| Compound | Symmetry | Functional | Result |
|---|---|---|---|
| Co₃Ga₂Ge | Cmmm, no. 65 | r2SCAN | volume of the conventional unit cell (Z = 2) 140.5 Å³ |
| As₈HfMg₂Sc₄Ta | Cmmm, no. 65 | r2SCAN | unit cell volume (32 atoms) 641.6 Å³ |
| Ga₂O₇Si₂ | P2₁/c, no. 14 | r2SCAN | unit-cell volume 240.9 Å³; number of formula units Z 2 |
| BiInTi₃ | P4/nmm, no. 129 | r²SCAN+rVV10 | conventional cell volume (10 atoms) 206.8 Å³ |